## Zn2SnSiN4 [I-4], at 600 K
r2SCAN meta-GGA results
wavenumber below which vibrational modes carry 50% of the heat current: 76 cm⁻¹
wavenumber below which vibrational modes carry 90% of the heat current: 119 cm⁻¹

## tetragonal Co8 Mo1 Nb1 Ru4 W2 [#107]
AM05 results
D(E) averaged from about 0.4 eV below to about 0.4 eV above E$_F$: 0.932 states/eV per atom

## trigonal Ba2 N2 O12 Si6 Sr1 [#147], at 600 K
r2SCAN meta-GGA results
median MFP of heat-carrying phonons: 2.4 nm
median group velocity v$_g$ of the heat carriers: 2.4 km/s
median lifetime of heat-carrying phonons: 1.7 ps

## monoclinic In3 S2 Te1 [#12]
HSE06+D3(BJ) results
electron effective mass m*: 0.15 m₀